First-principles data

According to LDA, NaInSnF6 in P312 (remark: doubtful: it relaxed to a cell whose proportions differ from the given one's by over 8%) has a cell volume (Z = 1) of 141.3 Å³ and a volume per atom of 15.71 Å³.
At the CHGNet 0.3.0 (machine-learned potential) level, SnSi4 in Imm2 shows a cell volume of 463.7 Å³ and a number of formula units Z of 4.
According to r²SCAN, Mg2Hg2SSe3 in P3m1 has a cell volume of 216.0 Å³, a number of formula units Z of 1 and a volume per atom of 27.00 Å³.
According to r2SCAN+rVV10, chalcostibite-type CuSbSe2 has a cell volume (16 atoms) of 375.8 Å³ and a volume per atom of 23.49 Å³.
According to SevenNet-0 (machine-learned potential), MgSc2Se4 in P-42m has a cell volume of 208.6 Å³ and a number of atoms in the cell of 7.
According to r²SCAN, V2Au in Fmmm has a cell volume (12 atoms) of 175.2 Å³.
According to r²SCAN, PbMg2O4 in Pbam has a cell volume of 167.6 Å³ and a number of formula units Z of 2.
At the r²SCAN level, NdAgTi2O6 in R32 shows a cell volume (hexagonal axes, 30 atoms) of 344.7 Å³.